Q: What does r2SCAN meta-GGA give for RhSiZr2 (Pmc2_1)?
A: The ΔE_hull is 82 meV per atom, the cohesive energy per atom is 6.26 eV/atom, the D(E_F) is 0.80 per eV per atom, the band-structure Sommerfeld coefficient γ_band is 7.48 mJ/(mol K²) and the ρ_calc is 7.10 g cm⁻³.

Task: estimate the r2SCAN meta-GGA result for Cu3Au2Ga2 (C2/m).
Answer: ΔE_hull 49 meV per atom, cohesive energy per atom 3.54 eV/atom, D(E_F) 0.26 per eV per atom, band-structure Sommerfeld coefficient γ_band 4.27 mJ/(mol K²), ρ_calc 12.03 g cm⁻³ and DFT+SOC formation energy -0.096 eV/atom

Q: What does r2SCAN meta-GGA give for Ba3Pd4Zn7 (C2/m)?
A: The ΔE_hull is 46 meV per atom, the cohesive energy per atom is 2.79 eV/atom, the D(E_F) is 0.42 per eV per atom, the band-structure Sommerfeld coefficient γ_band is 13.7 mJ/(mol K²) and the ρ_calc is 6.98 g cm⁻³.

Task: estimate the r2SCAN meta-GGA result for Cu3Sc2Y3 (Immm).
Answer: ΔE_hull 45 meV per atom, cohesive energy per atom 4.17 eV/atom, D(E_F) 0.85 per eV per atom, band-structure Sommerfeld coefficient γ_band 16.00 mJ/(mol K²) and ρ_calc 5.22 g cm⁻³